Computed values

- cubic ordered Mg0.25Cd0.75S (P-43m): r²SCAN+rVV10 lattice thermal conductivity along a at 300 K by the Boltzmann equation in r2SCAN 7.79 W/(m K), lattice thermal conductivity along b at 300 K by the Boltzmann equation in r2SCAN 7.79 W/(m K), lattice thermal conductivity along c at 300 K by the Boltzmann equation in r2SCAN 7.79 W/(m K), free path beyond which half of the heat is carried at 300 K by the Boltzmann equation in r2SCAN 136.9 nm, mean lattice thermal conductivity with one isotope of each element at 300 K by the Boltzmann equation in r2SCAN 8.01 W/(m K), share of the heat-carrying phonons' scattering that is by four-phonon collisions at 300 K by the Boltzmann equation in r2SCAN 26.9 %
- glassy ZrO2-BaO (molar ratio 62:38): r²SCAN+rVV10 (remark: a learned potential made the glass; this method failed its lab check; its conductivities tend to be low) Allen-Feldman thermal conductivity (600 K) 0.711 W/(m K)
- orthorhombic Al3CuPtRu (Amm2): r2SCAN meta-GGA density of states within about 0.2 eV of the Fermi level 0.469 states/eV per atom, Drude plasma energy (mean over directions) 4.774 eV, resistivity times mean free path, ρλ (mean over directions) 11.37 10⁻¹⁶ Ω m²
- orthorhombic O6PbRaSi2 (Cmcm): r2SCAN meta-GGA mean on site force constant (Ra) 92 N/m, mean on site force constant (Pb) 146 N/m, mean on site force constant (Si) 742 N/m, mean on site force constant (O) 301 N/m
- monoclinic C4H9N (P2_1/c): r²SCAN+rVV10 electron mass (at 8° from the normal to the ab plane) 0.96 m_e, electron mass (at 8° from a) 1.1 m_e, electron mass (along b) 2.0 m_e
- α-AlLiO4Si (R3): r2SCAN meta-GGA powder d 0.02 pm/V, largest d with pump and harmonic polarised alike 0.02 pm/V, Miller ratio 0.005 pm/V
- tetragonal AsCu2Se4 (P-42m): r2SCAN meta-GGA quadrupole coupling size (As) 15.3 MHz, highest NQR line (As) 7.67 MHz, field gradient Vzz (Se) 43.3 ×10²¹ V/m², field gradient's asymmetry (Se) 0.16
- monoclinic Ba6Ga4La2O15 (Cc): r2SCAN meta-GGA electrons per atom (filled shells, Ga 4s) 0.5, band centre from the valence band top (filled shells, Ga 4s) -4.95 eV, electrons per atom (filled shells, Ga 4p) 0.8, band centre from the valence band top (filled shells, Ga 4p) -2.75 eV, electrons per atom (filled shells, O 2p) 5.1, band centre from the valence band top (filled shells, O 2p) -1.49 eV